Simulation summary

| Compound | Symmetry | Method | max. thickness-shear k² [%] | Maximum effective transverse piezoelectric coefficient e_31,f [C/m²] | Maximum energy harvesting figure of merit [GPa] |
|---|---|---|---|---|---|
| ZnBeTe2 | R3m | r2SCAN+rVV10 and r2SCAN | 0.6 | 0.13 | 0.22 |
| Al2Mg2N4Sr | Cm | r2SCAN | 3.7 | 0.76 | 4.3 |
| Be2Te3Zn | Cc | r2SCAN | 0.9 | 0.19 | 0.4 |
| As2BaSr | P-62m | r2SCAN+rVV10 and r2SCAN | 0.0 | 0.04 | 0.02 |
| stibiocolumbite (NbO4Sb) | - | r2SCAN | 31.6 | 7.48 | 48.7 |
| MgInAlS4 | I-4 | r2SCAN | 3.9 | 0.29 | 1.2 |
| Al4O15Sr6Y2 | C2 | r2SCAN | 1.8 | 0.40 | 1.0 |
| BaBi2CaMg | Cmc2_1 | r2SCAN+rVV10 and r2SCAN | 2.1 | 0.46 | 1.2 |
| Al4BaSe7 | Pc | r2SCAN+rVV10 and r2SCAN | 5.3 | 0.49 | 2.1 |
| Ge4SeTe3 | R3m | r2SCAN+rVV10 and r2SCAN | 27.9 | 3.63 | 11.2 |
| Ba4Ga4Se12Sn | P-42_1c | r2SCAN+rVV10 and r2SCAN | 0.3 | 0.18 | 0.31 |